Calculated properties

DFT (r2SCAN) gives a (10-10)-oriented Zr6CO surface (P-31c, no. 163) (Zr4O2 termination above Zr4C) an E_vac − E_F of 2.99 eV. DFT (r2SCAN) gives a (103)-oriented intermetallic Ta5Mo surface (P4/mmm, no. 123) an E_vac − E_F of 4.81 eV. r2SCAN+rVV10 predicts that a (100)-oriented Y2SiTe surface (I4_1/amd, no. 141) has an E_vac − E_F of 3.94 eV. DFT (r2SCAN) predicts that a (100) slab of tantalum arsenide Ta2As (Pnnm, no. 58) (a half layer of As termination above TaAs) has an E_vac − E_F of 4.39 eV. DFT (r2SCAN) predicts that a (001) slab of yttrium platinum sulfide Y4PtS2 (Cmcm, no. 63) (Y termination above YPt) has an E_vac − E_F of 2.90 eV. r2SCAN+rVV10 gives a (121) slab of copper platinum oxide CuPt3O4 (Pmna, no. 53) an E_vac − E_F of 5.65 eV. r2SCAN+rVV10 gives the (10-11) surface of Bi2Sb2Se3 (R-3m) an E_vac − E_F of 4.64 eV. DFT (r2SCAN) predicts that a (110) slab of scandium magnesium oxide Sc3MgO (Pm-3m, no. 221) (ScMgO termination above 2 Sc) has an E_vac − E_F of 3.09 eV. DFT (r2SCAN) predicts that the (110) surface of Ir3Ge (I4/mcm) (ending in Ir over 2 Ir) has an E_vac − E_F of 5.30 eV. r2SCAN+rVV10 predicts that the (11-1) surface of NbO2 (P21/c) has an E_vac − E_F of 3.64 eV. DFT (r2SCAN) predicts that a (110)-oriented intermetallic ScIrCoIn surface (F-43m, no. 216) (6.7 Å film) has an E_vac − E_F of 4.21 eV. DFT (r2SCAN) gives the (101) surface of PrRh2Ge2 (I4/mmm) (ending in Rh over Ge) an E_vac − E_F of 4.81 eV. DFT (r2SCAN) predicts that a (114) slab of manganese cobalt germanide MnCoGe4 (I4/m, no. 87) has an E_vac − E_F of 4.43 eV. DFT (r2SCAN) gives a (100) slab of strontium antimonide Sr2Sb (I4/mmm, no. 139) (9.9 Å film) an E_vac − E_F of 2.33 eV. DFT (r2SCAN) predicts that a (011) slab of molybdenum iridium boride Mo2Ir3B5 (Imm2, no. 44) (Ir termination above B, B, Ir and B) has an E_vac − E_F of 5.33 eV. DFT (r2SCAN) gives a (10-10) slab of magnesium palladium antimonide Mg2Pd3Sb (P-3m1, no. 164) an E_vac − E_F of 4.54 eV. DFT (r2SCAN) gives a (11-21)-oriented intermetallic ZrTi2 surface (P6/mmm, no. 191) an E_vac − E_F of 3.39 eV. hybrid DFT (HSE06) gives a (110)-oriented slab of molybdenum phosphide (about 8 Å thick, with N for the outermost P) an E_vac − E_F of 3.90 eV. DFT (r2SCAN) gives a (110)-oriented intermetallic TaNb4 surface (I4/m, no. 87) (Nb termination above Nb and Ta) an E_vac − E_F of 3.69 eV. DFT (r2SCAN) predicts that a (111)-oriented dititanium carbide surface (Fd-3m, no. 227) (a half layer of C termination above 4 Ti) has an E_vac − E_F of 4.76 eV. vdW-DF3-opt2 predicts that the (110) surface of CaAuZn3 (Cmcm) (5.1 Å film) (remark: doubtful) has an E_vac − E_F of 3.92 eV. DFT (r2SCAN) gives a (10-13) slab of titanium gallium nitride Ti4GaN2 (P6_3/mmc, no. 194) an E_vac − E_F of 3.64 eV. DFT (r2SCAN) predicts that the (10-10) surface of TaNiP8 (P-31c) (ending in TaP4 over 2 P) has an E_vac − E_F of 4.96 eV. DFT (r2SCAN) gives a (10-10) slab of zirconium copper silicide Zr3Cu4Si2 (P-62m, no. 189) (a half layer of Cu termination above Si) an E_vac − E_F of 4.15 eV.